When the (001) surface of MgHf2S4 (C2/m) (11.0 Å film) is calculated with DFT (r2SCAN) (remark: doubtful), the density of electronic states g(E) within roughly 0.2 eV on either side of the Fermi level is 0.405 states/eV per atom.

We ran rVV10 on RhNi4 (No. 139) (+2% biaxial strain in the (001) plane) and found that its density of electronic states g(E) within roughly 0.2 eV on either side of the Fermi level is 1.646 states/eV per atom, its spin polarization P close to the Fermi level is -61.43 %, its largest local magnetic moment (spin contribution) is 0.763 μB, its mL (most magnetic element) is 0.064 μB, its elastic strain energy is 6.513 meV/atom and its average in-plane stress (tensile positive) is 3.927 GPa.

We ran WC on Lu3SnC (No. 221) and found that its density of electronic states g(E) within roughly 0.2 eV on either side of the Fermi level is 0.409 states/eV per atom.

We ran optB88-vdW on Hf2ZnIn (P4/mmm) and found that its density of electronic states g(E) within roughly 0.2 eV on either side of the Fermi level is 0.809 states/eV per atom and its avg. Fermi velocity vF is 3.436 10⁵ m/s.

When a (1 0 0) slab of MgAg8Sn2 (No. 12) (14.6 Å film) is calculated with DFT (r2SCAN), the density of electronic states g(E) within roughly 0.2 eV on either side of the Fermi level is 0.283 states/eV per atom.

When a (1 0 0) slab of AuSn4Sb2 (No. 12) (5.9 Å film) is calculated with MVS, the density of electronic states g(E) within roughly 0.2 eV on either side of the Fermi level is 0.230 states/eV per atom.

We ran r²SCAN+SOC on SnCSi (No. 44) and found that its density of electronic states g(E) within roughly 0.2 eV on either side of the Fermi level is 0.178 states/eV per atom.

When W4Nb3Mo (Cm) (+1.5% biaxial strain in the (001) plane, other dimensions held) is calculated with r²SCAN+D3(BJ), the density of electronic states g(E) within roughly 0.2 eV on either side of the Fermi level is 0.482 states/eV per atom, the elastic strain energy is 13.17 meV/atom and the average in-plane stress (tensile positive) is 8.355 GPa.

When Rh (Fm-3m) (-1% uniaxial strain along [110]) is calculated with r²SCAN-L, the density of electronic states g(E) within roughly 0.2 eV on either side of the Fermi level is 1.385 states/eV per atom, the avg. Fermi velocity vF is 5.814 10⁵ m/s, the elastic strain energy is 1.950 meV/atom and the uniaxial stress (+ tensile, − compressive) is -4.350 GPa.

When LuFeC2 (No. 129) is calculated with r²SCAN+rVV10, the density of electronic states g(E) within roughly 0.2 eV on either side of the Fermi level is 0.408 states/eV per atom, the spin polarization P close to the Fermi level is -25.48 % and the largest local magnetic moment (spin contribution) is 2.057 μB.

When LaNiBi (No. 194) (on the lattice of LaNiSb) is calculated with WC, the density of electronic states g(E) within roughly 0.2 eV on either side of the Fermi level is 0.533 states/eV per atom and the largest local magnetic moment (spin contribution) is 0.000 μB.

When a (1 0 0) slab of Sr2CaZn9 (No. 12) (13.5 Å film) is calculated with DFT-PBEsol, the density of electronic states g(E) within roughly 0.2 eV on either side of the Fermi level is 0.527 states/eV per atom.

We ran DFT (r2SCAN) on W2Ru5Ni (No. 38) (-2% biaxial strain in the (001) plane) and found that its density of electronic states g(E) within roughly 0.2 eV on either side of the Fermi level is 0.610 states/eV per atom and its average in-plane stress (tensile positive) is -13.21 GPa.

We ran HISS on the (10-10) surface of FeCoSi (P-62m) (15.2 Å film) and found that its density of electronic states g(E) within roughly 0.2 eV on either side of the Fermi level is 0.128 states/eV per atom, its spin polarization P close to the Fermi level is 92.44 % and its largest local magnetic moment (spin contribution) is 3.096 μB.

We ran optB88-vdW on W2Co2NiRh (No. 5) (+1.6% biaxial strain in the (001) plane, other dimensions held) and found that its density of electronic states g(E) within roughly 0.2 eV on either side of the Fermi level is 1.058 states/eV per atom.

When CaCuO2 (No. 65) (+1.5% uniaxial strain along [001]) is calculated with TM, the density of electronic states g(E) within roughly 0.2 eV on either side of the Fermi level is 0.273 states/eV per atom.